DFT results

RhAuIn4, (101)-oriented film, ~7 Å slab cut parallel to {111} of the cubic parent structure, with Tl occupying the outermost In sites by DFT-LDA => WF 4.12 eV
Pt3Sb (I4/mmm), (112) surface plane, outermost layer Pt, subsurface Sb by r2SCAN meta-GGA => WF 4.95 eV
Sc3Se4 (C2/m), (001) surface plane, outermost layer Se, subsurface Sc by r2SCAN meta-GGA => WF 4.15 eV
HfZr2Ge (P4_2/n), (310) surface plane by DFT (PBEsol) => WF 3.58 eV
PtNi2CuAl4 (P4mm), (110) surface plane, 8.2 Å thick by r2SCAN meta-GGA => WF 4.79 eV
Bi2CuSnS5 (Cmc21), (010) surface, ending in SnS2 over Bi by r2SCAN meta-GGA => WF 5.25 eV
CuAu-ordered copper indium diselenide, (101) surface plane, outermost layer Se, subsurface Se and CuIn by r²SCAN+rVV10 => WF 6.10 eV [measured: CuInSe2 (chalcopyrite, I-42d): work function 5.2 eV]
MnCo3 (P-6m2), (0001) surface plane, outermost layer Co, subsurface Mn by r2SCAN meta-GGA => WF 5.15 eV
Ca3Zn2Si4 (C2/m), (010) surface plane, 8.2 Å thick by HSE12s => WF 3.53 eV
MnFeAl (P6_3/mmc), (10-12) surface plane by r2SCAN meta-GGA => WF 4.28 eV
ScBeSi (P63/mmc), (10-11) surface by r2SCAN meta-GGA => WF 3.61 eV
YFe2Ge2 (I4/mmm), (001) surface plane, outermost layer half a layer of Y, subsurface Ge by r2SCAN meta-GGA => WF 3.04 eV
Pt2CuIn4 (R-3m), (11-20) surface plane, 8.6 Å thick by DFT (PBEsol) => WF 4.40 eV
RuAgCu2 (P3m1), (11-20) surface, 5.3 Å film by HSE06 hybrid DFT (remark: doubtful) => WF 4.25 eV
TcNiSi2 (P2_1), (101) surface plane, nonmagnetic calculation by r2SCAN meta-GGA => WF 4.97 eV
SbTe (Fm-3m), (331) surface plane by r²SCAN+rVV10 => WF 4.52 eV